Calculated properties

Within r2SCAN+rVV10 shifted to the HSE06 gap, Cs₄TlSbCl₁₂ [I4₁/amd, no. 141] is found to have a n(0) of 1.83, an electronic dielectric constant of 3.33, a real part of the complex refractive index at 589 nm of 1.93, a static electronic birefringence of 0.005, a 589 nm birefringence of 0.017 and an optical absorption edge at 1 μm⁻¹ (direct transitions only) of 2.31 eV.
Within r2SCAN shifted to the HSE06 gap with spin–orbit coupling, Ag3Bi3SnS8 [R-3m] is found to have a n(E ⊥ c) at 589 nm of 4.57 and a RI at 589 nm (along c) of 4.41.
Within r2SCAN with the coupling to phonons, Sc₈GaS₄ [I4/m, no. 87] is found to have a Sommerfeld constant from r2SCAN with any spin-orbit coupling correction included of 15.56 mJ/(mol K²).
Zr₃Ti₃Sn₂Si [P6̄2m, no. 189] was studied in HSE06, where its formation energy per atom equals -0.71 eV/atom.
Within r2SCAN, Li16Cu32GaGe3Si12 [Im-3m] is found to have a ρ_calc of 6.10 g/cm^3, a decomposition energy (negative if stable) of 27 meV/atom, a cohesive energy of the solid of 3.65 eV/atom and a N(E_F) of 0.24 per eV per atom.
KTeOF₃ [P2₁, no. 4] was studied in r2SCAN with spin–orbit coupling, where its band gap E_g including spin-orbit coupling (r2SCAN) equals 4.88 eV.
The Ag_Ca defect in CaAgScS₃ [P2₁/m, no. 11] was studied in r2SCAN with HSE06 band edges, where its ε(-/0) − E_v equals 0.02 eV and its E_c − ε(-/0) equals 1.54 eV.
The Vac_Sn (q = 0) defect in shandite-type Ni₃Sn₂S₂ [R3̄m, no. 166] (Wyckoff position 3a at (0, 0, 0), Sn-rich limit) was studied in r2SCAN, where its unrelaxed defect formation energy equals 1.46 eV and its total moment difference (final − initial) equals 0.0 μB.